First-principles data

Calculations on Al1 Ce1 Ni2 (#194) with the Boltzmann equation for a metal (r2SCAN, scaled by Ziman's formula, with PBEsol's spin-orbit correction) yield an electrical resistivity due to phonon scattering at 77 K in the Ziman approximation, using r2SCAN with any correction for spin-orbit interaction of 5.03 μΩ-cm. Calculations on C1 Ge1 Ta3 (#63) with the Boltzmann equation for a metal (r2SCAN, scaled by Ziman's formula, with PBEsol's spin-orbit correction) yield an electrical resistivity due to phonon scattering at 77 K in the Ziman approximation, using r2SCAN with any correction for spin-orbit interaction of 7.84 μΩ-cm. Calculations on Hf2 N1 Sn1 Zr1 (#63) with the Boltzmann equation for a metal (r2SCAN, scaled by Ziman's formula, with PBEsol's spin-orbit correction) yield an electrical resistivity due to phonon scattering at 77 K in the Ziman approximation, using r2SCAN with any correction for spin-orbit interaction of 7.55 μΩ-cm.